Calculated properties

BaGeSi3O9 (P-6c2), interstitial O by r2SCAN with HSE06 band edges (remark: further charges may be stable) -> (−1/0) CTL above the VBM 2.53 eV, (−1/0) CTL below the CBM 3.47 eV, (−2/−1) CTL above the VBM 2.79 eV, (−2/−1) CTL below the CBM 3.21 eV
GdYCF$_{2}$ (P3m1, no. 156) by hybrid DFT (HSE06) -> calculated E$_{gap}$ 1.90 eV
marcasite-type OsTe$_{2}$, interstitial hydrogen atom (H$_{\mathrm{i}}$) by hybrid DFT (HSE06) (remark: further charges may be stable) -> (−1/+1) CTL above the VBM 1.11 eV, (−1/+1) CTL below the CBM 0.02 eV
Rb$_{2}$HfO$_{3}$ (Pnma, no. 62) by hybrid DFT (HSE06) -> calculated E$_{gap}$ 5.05 eV
orthorhombic lithium hexachloroiridate(IV) (Pnnm, orthorhombic) by hybrid DFT (HSE06) -> calculated smallest direct gap 1.37 eV
monoclinic PbMnI₄ (C2/m) by r2SCAN+U+rVV10 -> total magnetic moment per atom 0.00 μ_B/atom
C$_{26}$H$_{34}$I$_{2}$N$_{6}$Ni (P$\bar{1}$, no. 2) by r2SCAN+rVV10 -> electric field gradient V$_{zz}$ at Ni -11.4 ×10²¹ V/m², Ni quadrupolar asymmetry parameter η$_{Q}$ 0.92, absolute value of the nuclear quadrupole coupling constant of nickel 44.8 MHz, Ni NQR frequency ν$_{NQR}$ (highest line) 25.3 MHz, electric field gradient V$_{zz}$ at I 49.8 ×10²¹ V/m², I quadrupolar asymmetry parameter η$_{Q}$ 0.25
La$_{8}$InGa$_{2}$ (C2/m, no. 12) by DFT (r2SCAN) -> volume-specific absorption cross-section σ$_{abs}$/V of a small sphere in H₂O (400–700 nm) 15 μm²/μm³, volume-specific absorption cross-section σ$_{abs}$/V of a small sphere in H₂O (700–1350 nm) 4.0 μm²/μm³
alpha-O (C2/m, no. 12), at p = 3 GPa by PBEsol+D3(BJ) -> lowest zone-centre optic mode frequency (negative when imaginary) 165.1 cm^-1
TaNbC$_{2}$ (P$\bar{3}$m1, no. 164), at p = 8 GPa by DFT-PBEsol -> atomic volume 12.5 A^3/atom
CaAs2O6 (P-31m), interstitial H by DD-RSH-CAM -> (−1/+1) CTL above the VBM 6.25 eV, (−1/+1) CTL below the CBM 1.43 eV
Rb$_{2}$MoF$_{7}$ (Pmn2$_{1}$, no. 31) by hybrid DFT (HSE06) -> calculated E$_{gap}$ 2.21 eV
C5H6N4OS (C2/c) by r2SCAN+rVV10 -> absolute value of the nuclear quadrupole coupling constant of sulfur 32.9 MHz, S NQR frequency ν$_{NQR}$ (highest line) 18.3 MHz
Sn$_{3}$TeSe$_{8}$ (R$\bar{3}$m, no. 166), antimony-on-tin substitution (SbSn) by r2SCAN+rVV10 with HSE06 band edges -> (0/+1) CTL above the VBM 0.13 eV, (0/+1) CTL below the CBM 0.17 eV, (−1/0) CTL above the VBM 0.26 eV, (−1/0) CTL below the CBM 0.05 eV
Sc6GaTe5 (C2/m) by r2SCAN+rVV10 -> ε$_{2}$^inter(0.5 eV) 15, ε$_{2}$^inter(0.75 eV) 7.7, ε$_{2}$^inter(1 eV) 5.4, ε$_{2}$^inter(1.25 eV) 8.5, ε$_{2}$^inter(1.5 eV) 12, ε$_{2}$^inter(2 eV) 9.5
SrCa$_{2}$TeO$_{6}$ (R$\bar{3}$, no. 148) by DFT (r2SCAN) -> formation energy from the elements -2.53 eV/atom
Cu2RuTe3 (Pm) by r2SCAN+rVV10 -> crystallographic density D$_{x}$ 8.27 g/cm³, decomposition energy ΔE$_{d}$ (compound minus competing phases) 58 meV/atom, atomisation energy per atom 3.93 eV/atom, density of states at the Fermi level 0.22 per eV per atom
CoRu (Pmma, no. 51) by DFT (r2SCAN) -> C44 157 GPa, C55 107 GPa, C66 121 GPa
TmPtAs (P6$_{3}$/mmc, no. 194) by DFT (r2SCAN) -> Tm 5d partial density of states at the Fermi level per eV per Tm atom 0.29, Pt 5d partial density of states at the Fermi level per eV per Pt atom 0.089, As 4s partial density of states at the Fermi level per eV per As atom 0.010, As 4p partial density of states at the Fermi level per eV per As atom 0.10
Pt$_{x}$Mo$_{1-x}$S$_{2}$ (x = 0.762) (P$\bar{3}$m1, no. 164), random solid solution by r2SCAN+rVV10 -> enthalpy of mixing 31.5 meV/atom, symmetric Margules parameter W 0.521 eV per shared site, total spin moment per atom 0.06 μ_B/atom, crystallographic density D$_{x}$ 6.84 g/cm³, unit-cell volume increase over the Vegard value 2.8 %
CsAgThSe$_{3}$ (Cmcm, no. 63) by r2SCAN+rVV10 -> electric field gradient V$_{zz}$ at Th 11.8 ×10²¹ V/m², Th quadrupolar asymmetry parameter η$_{Q}$ 0.92, absolute value of the nuclear quadrupole coupling constant of thorium 891 MHz, Th NQR frequency ν$_{NQR}$ (highest line) 239 MHz
C10H14N3NaO5S (P-1) by r2SCAN+rVV10 -> C24 -1.8 GPa, C25 -0.4 GPa, C26 -0.6 GPa, C34 -12.6 GPa, C35 -18.7 GPa, C36 6.0 GPa
La$_{2}$CuZnAs$_{2}$O$_{2}$ (P$\bar{4}$m2, no. 115), T = 600 K by DFT (r2SCAN) (remark: metallic, and in good metals electrons carry most of the heat; the lattice part leaves out scattering by electrons, so may be too high) -> κ$_{L}$ along a 3.1 W/(m K), b-axis lattice thermal conductivity 3.1 W/(m K), lattice thermal conductivity along the c axis 0.85 W/(m K)
Ag$_{2}$Cr$_{2}$SbS$_{6}$ (C2/m, no. 12), T = 600 K by DFT (r2SCAN) -> frequency at 50% cumulative lattice thermal conductivity for 100 nm grains 78 cm^-1, frequency at 90% cumulative lattice thermal conductivity for 100 nm grains 173 cm^-1